First-principles data

Task: estimate the r2SCAN result for Au1 Pd1 Zr4 in Cmmm.
Answer: bandwidth of hyperbolic dispersion 0.00 eV and average imaginary part of the interband relative permittivity (800–2500 nm) 37

Q: What does r2SCAN give for Ca1 Cu1 Ga2 Zn1 in I-4m2?
A: The electric field gradient Vzz at Ca is 0.55 ×10²¹ V/m², the EFG asymmetry parameter η at the Ca site is 0.00, the magnitude of CQ(Ca) is 0.540 MHz, the highest Ca NQR frequency is 0.116 MHz, the electric field gradient Vzz at Cu is -0.14 ×10²¹ V/m² and the EFG asymmetry parameter η at the Cu site is 0.00.

Task: estimate the DD-r2SCANH result for S(Cl) in Cl6 Li1 Lu1 Rb2 in Fm-3m (on 1 of 24 sublattice sites) (remark: doubtful).
Answer: computed largest spacing between adjacent energy levels near the Fermi level 3.934 eV

Q: What does r2SCAN give for the (100) surface of N3 Ti4 in I4/mmm (thickness t = 4.2 Å)?
A: The density of states N(E) averaged over approximately EF ± 0.2 eV is 0.535 states/eV per atom.

Q: What does r2SCAN give for Cl6 Cr1 Mg1 Rb1 in P312 (spin-restricted)?
A: The computed Eg is 0.00 eV.

Task: estimate the r2SCAN+rVV10 with HSE06 band edges result for the Fm-3m sodium iodide (100)/F-43m cadmium selenide (110) interface.
Answer: valence band offset of NaI with respect to CdSe -0.65 eV and conduction band offset of NaI with respect to CdSe 2.43 eV

Q: What does r2SCAN give for Ni2 Rh1 Ti1 in P4/mmm?
A: The volume per atom is 12.3 Å³ per atom.

Task: estimate the r2SCAN+rVV10 result for Bi1 Ge2 In1 in I-42d.
Answer: shear modulus of elasticity 23 GPa and elastic modulus (E) 60 GPa